Q: What does r²SCAN give for CaAg5In (I-4m2)?
A: The formation enthalpy is -0.19 eV per atom.

Q: What does r²SCAN give for NbIr3 (P63/mmc, No. 194)?
A: The formation enthalpy is -0.68 eV per atom.

Q: What does r²SCAN give for Ca3Si4P6 (P21/m, No. 11)?
A: The formation enthalpy is -0.72 eV per atom.

Task: estimate the optB86b-vdW result for TlOCl (Pmmn, No. 59).
Answer: formation enthalpy -0.80 eV per atom

Q: What does LDA give for SrY2Te4 (P2/m, No. 10) (remark: doubtful: it includes the strain energy of another functional's geometry)?
A: The formation enthalpy is -1.49 eV per atom.

Task: estimate the r²SCAN result for In2Ga2AlAs5 (Imm2, No. 44).
Answer: formation enthalpy -0.45 eV per atom

Task: estimate the r²SCAN result for HfTiFe2 (P4/mmm, No. 123).
Answer: formation enthalpy -0.14 eV per atom

Q: What does r²SCAN give for CeRh2P2 (P4/nmm, No. 129)?
A: The formation enthalpy is -1.23 eV per atom.